compound	space group	case	theory	result
Au4CuTa	P4/mmm	-	r²SCAN	modulus of rigidity 40.1 GPa; Young's modulus 111 GPa; transverse contraction ratio 0.39; ρ 17.3 g/cm3; modulus of hydrostatic compression 167 GPa; universal anisotropy factor AU 0.75
AlGa3P3Sb	P3m1	-	HSE	calculated band-gap energy 0.5 eV
Ag2GaRh	P4/mmm	-	r²SCAN	ρλ along the worst axis 34.4 ×10⁻¹⁶ Ω m²
film of NiAl(110) on RuB2(110) (ruthenium diboride type)	-	-	r²SCAN+rVV10	work of separation (WoS) 3.49 J/m^2; work of adhesion Wad (at most 2γ_metal) 3.49 J/m^2; Young's contact angle 42 degrees; interlayer distance at the interface 1.57 angstrom
CdK2O2	I4/mmm	-	GGA-PBEsol	VRH shear modulus G 15.07 GPa; modulus of elasticity (Hill average) 39.09 GPa; elastic tensor component C11 43.83 GPa; elastic tensor component C12 17.22 GPa; elastic tensor component C13 22.19 GPa
indium vanadate	I4_1/amd	-	r²SCAN shifted to the HSE06 gap	direct optical absorption onset E_onset at 1 μm⁻¹ 4.35 eV; calculated onset–gap separation (E_onset − E_gap) 0.19 eV; direct optical absorption onset E_onset at 10 μm⁻¹ 4.69 eV; direct optical absorption coefficient α at λ = 589 nm 0.00 per μm; ideal solar cell efficiency for a 0.5 μm thick absorber with direct absorption only 0.0 %
Ge2Ir2NbTa	Pm	-	r²SCAN	bulk modulus 211 GPa
O10Sr4Zr3	I4/mmm	electron transport	r²SCAN with spin–orbit coupling	Seebeck coefficient at room temperature and a carrier concentration of 1e+18 cm⁻³ -478 μV K⁻¹; Seebeck coefficient at room temperature and a carrier concentration of 1e+19 cm⁻³ -282 μV K⁻¹; Seebeck coefficient at room temperature and a carrier concentration of 1e+20 cm⁻³ -111 μV K⁻¹; Seebeck coefficient at room temperature and a carrier concentration of 1e+21 cm⁻³ -32 μV K⁻¹
Bi2FInS4	C2/m	-	r²SCAN	out-of-plane (⊥ ab) electron effective mass m* 0.56 m₀; electron effective mass along b 0.81 m₀; me*[100] 2.8 m₀
ReSi12Ti3W2	C222	gap: HSE06	r²SCAN, with independent particles	thickness giving an optical density (OD) of 3 at a wavelength of 193 nm 29 nm; Re(ñ) of the film at 193 nm 2.26; extinction coefficient κ of the film at a wavelength of 193 nm 3.55
Br4Na2V	Cmmm	-	r²SCAN+U+rVV10	net spin moment 0.4 μB/atom
Cl9Cs3Mn2Zn	R3m	-	r²SCAN+U+rVV10	hole effective mass mh* in the (001) plane 3.9 m₀